Computed values

1. LaNiIn<sub>2</sub>Si in Imm2: HISS cell volume V (10 atoms) 210.5 Å³, volume per atom 21.05 Å³
2. LaRhCuGaSn in P4/nmm: r2SCAN meta-GGA cell volume V 203.7 Å³, number of atoms in the cell 10
3. alpha-BiB3O6 in C2: HSE06 hybrid DFT cell volume V (Z = 2) 237.2 Å³
4. Pd<sub>5</sub>Te<sub>8</sub>Se<sub>2</sub> in Cm: r²SCAN+rVV10 cell volume V 705.9 Å³, number of formula units Z 2
5. LaFeSc<sub>2</sub>O<sub>6</sub> in I-42m: MACE-MPA-0 (machine-learned potential) (remark: not the ground state) cell volume V (Z = 2) 248.8 Å³
6. Sc<sub>4</sub>C<sub>2</sub>Ge in R3m: rev-vdW-DF2 cell volume V (hexagonal axes, Z = 3) 388.2 Å³
7. La<sub>4</sub>Ru<sub>12</sub>Rh<sub>3</sub>As<sub>49</sub> in R-3: r2SCAN meta-GGA cell volume V (hexagonal axes, Z = 3) 3792 Å³, volume per atom 18.59 Å³
8. EuCa<sub>2</sub>Zn<sub>2</sub> in Cmmm: r2SCAN meta-GGA cell volume V 300.1 Å³, number of formula units Z 2
9. LaZnIn in C2/m: r²SCAN+D3(BJ) cell volume V 298.7 Å³, number of formula units Z 4, volume per atom 24.89 Å³
10. Mo<sub>2</sub>Ir<sub>3</sub>Zn in P4/mmm: MACE-MPA-0 (machine-learned potential) cell volume V 88.19 Å³, number of formula units Z 1
11. InAlNSb in R3m: MACE-MPA-0 (machine-learned potential) cell volume V (hexagonal axes, Z = 3) 264.3 Å³, volume per atom 22.02 Å³
12. Fe3MnPt3Ni5 in Pmmm: MACE-MPA-0 (machine-learned potential) cell volume V (Z = 1) 153.2 Å³
13. BaLaYHfO6 in P21: r²SCANh cell volume V 297.6 Å³, number of atoms in the cell 20
14. NbMoSe<sub>4</sub> in P-3m1: GFN1-xTB (tight binding) (remark: doubtful: it relaxed to a cell whose proportions differ from the given one's by over 8%) cell volume V (12 atoms) 224.9 Å³, volume per atom 18.74 Å³
15. Al<sub>2</sub>B<sub>3</sub>As<sub>5</sub> in R3m: DFT (PBEsol) cell volume V (hexagonal axes) 514.9 Å³, number of atoms in the cell 30, volume per atom 17.16 Å³
16. Ni<sub>2</sub>Pd in P-3m1: DFT (PBEsol) (remark: doubtful) cell volume V 36.01 Å³, number of atoms in the cell 3, volume per atom 12.00 Å³